DFT results

1. PbVNO₂ in P4/mmm, No. 123: PBEsol unit cell volume (5 atoms) 57.04 Å³